DFT results

crystal, symmetry, case, functional, remark, result
calcium titanium tungsten oxide CaTiWO6, P-31c, -, DFT-r2SCAN, -, cell volume per atom 12.6 Å³/atom
UCr2Al20, Fd-3m, "(110) surface, ending in CrAl over 2 Al", DFT-r2SCAN, -, electron work function 4.18 eV
lead tin iridium telluride Pb8Sn7IrTe16, Cm, (11-1) surface plane, r²SCAN+rVV10, -, surface energy per unit area 0.42 J/m2
Mg3Pt intermetallic, P63/mmc, -, DFT-r2SCAN, -, bulk modulus B 77 GPa
B0.5Si0.5O1.38N0.24 glass, -, -, r²SCAN+rVV10, a learned potential made the glass; the cells have voids, longitudinal sound velocity 5.58 km s⁻¹; shear wave velocity 3.27 km s⁻¹
nickel germanide Ni3Ge2, R-3m, -, DFT-r2SCAN, -, imaginary dielectric function ε2 (interband only) at 0.5 eV 54; imaginary dielectric function ε2 (interband only) at 0.75 eV 53; imaginary dielectric function ε2 (interband only) at 1 eV 51; imaginary dielectric function ε2 (interband only) at 1.25 eV 41; imaginary dielectric function ε2 (interband only) at 1.5 eV 44; imaginary dielectric function ε2 (interband only) at 2 eV 20
cobalt neptunium chloride Co2NpCl8, C2/c, -, r²SCAN+U+rVV10, -, ΔE_hull 42 meV/atom; D_calc 4.19 g/cm³; ΔHf (incl. SOC) -1.478 eV per atom
Na4Ga3Ge3O12Cl sodalite, -, -, DFT-r2SCAN, -, electron–LO-phonon coupling constant αe 2.56; polaronic binding energy of a conduction electron 134 meV; electron effective mass including polaronic renormalisation 0.76 m0; average ħω_LO 51 meV